Task: estimate the PBEsol+DMFT result for Co2Ni (space group Pnma).
Answer: Sommerfeld constant 57.66 mJ/(mol K²)

Task: estimate the PBEsol+DMFT result for a tetragonal Nb8Rh(1 1 0) slab (space group I4/mmm, #139) (13.7 Å film).
Answer: Sommerfeld constant 19.782 mJ/(mol K²)

Q: What does PBEsol+DMFT give for cubic ScWV4 (space group F-43m, #216)?
A: The Sommerfeld constant is 43.296 mJ/(mol K²).

Task: estimate the PBEsol+DMFT result for the (110) surface of TiW2CrN2 (space group P4mm) (6.3 Å film).
Answer: Sommerfeld constant 10.596 mJ/(mol K²)

Q: What does PBEsol+DMFT give for Mg4NiPtS8 (space group C2/m)?
A: The Sommerfeld constant is 9.44 mJ/(mol K²).

Task: estimate the PBEsol+DMFT result for orthorhombic LaCo2SiN (space group Cmcm, #63) (on the lattice of LaMn2SiN).
Answer: Sommerfeld constant 31.610 mJ/(mol K²)

Q: What does PBEsol+DMFT give for tetragonal IrRhGe4 (space group P4/mmm, #123)?
A: The Sommerfeld constant is 5.832 mJ/(mol K²).

Task: estimate the PBEsol+DMFT result for orthorhombic Zr3NiO (space group Cmcm, #63) (+0.75% biaxial strain in the (010) plane).
Answer: Sommerfeld constant 8.935 mJ/(mol K²)

Task: estimate the PBEsol+DMFT result for a tetragonal ZrTi2V2N5(1 1 0) slab (space group I4/mmm, #139) (4.2 Å film).
Answer: Sommerfeld constant 28.00 mJ/(mol K²)

Q: What does PBEsol+DMFT give for cubic perovskite BaRuO3?
A: The Sommerfeld constant is 37.345 mJ/(mol K²).

Q: What does PBEsol+DMFT give for orthorhombic NbWMo2 (space group Immm, #71)?
A: The Sommerfeld constant is 4.436 mJ/(mol K²).

Q: What does PBEsol+DMFT give for an orthorhombic Co3Si(1 0 0) slab (space group Pmmn, #59) (4.0 Å film)?
A: The Sommerfeld constant is 86.68 mJ/(mol K²).

Task: estimate the PBEsol+DMFT result for orthorhombic Na2NiS2 (space group Ibam, #72) (remark: not the ground state).
Answer: Sommerfeld constant 16.075 mJ/(mol K²)

Task: estimate the PBEsol+DMFT result for tetragonal Zr4NiGe (space group I422, #97).
Answer: Sommerfeld constant 16.824 mJ/(mol K²)

Q: What does PBEsol+DMFT give for a two-dimensional crystal of trigonal Ni2Al2Se5 (space group P-3m1, #164) (2 layers) (remark: not the ground state)?
A: The Sommerfeld constant is 13.995 mJ/(mol K²).

Q: What does PBEsol+DMFT give for tetragonal Nb2Ag (space group I4/mmm, #139)?
A: The Sommerfeld constant is 5.328 mJ/(mol K²).

Q: What does PBEsol+DMFT give for tetragonal BaFeCoP2 (space group I-4m2, #119)?
A: The Sommerfeld constant is 5.575 mJ/(mol K²).

Q: What does PBEsol+DMFT give for cubic Ni7Ag (space group Fm-3m, #225) (on the lattice of Cu7Ag)?
A: The Sommerfeld constant is 229.60 mJ/(mol K²).

Q: What does PBEsol+DMFT give for cubic V3PtN (space group Pm-3m, #221)?
A: The Sommerfeld constant is 16.715 mJ/(mol K²).

Q: What does PBEsol+DMFT give for orthorhombic Ti6W5Al (space group Immm, #71) (-1.5% uniaxial strain along [100])?
A: The Sommerfeld constant is 35.87 mJ/(mol K²).

Task: estimate the PBEsol+DMFT result for RuSb (space group Pnma).
Answer: Sommerfeld constant 5.848 mJ/(mol K²)

Task: estimate the PBEsol+DMFT result for tetragonal Hf4TiN5 (space group I4/m, #87).
Answer: Sommerfeld constant 11.01 mJ/(mol K²)

Task: estimate the PBEsol+DMFT result for tetragonal Fe5Ga2Si (space group I4/mmm, #139).
Answer: Sommerfeld constant 58.272 mJ/(mol K²)

Task: estimate the PBEsol+DMFT result for triclinic HfTiZr2O2 (space group P1, #1) (at 3 GPa).
Answer: Sommerfeld constant 4.770 mJ/(mol K²)